When In on Ti's site in rutile TiO2 [P42/mnm] is calculated with HSE06 hybrid DFT (remark: further charges may be stable), the PL band width W(300 K) for electron capture by the 0 state is 0.70 eV.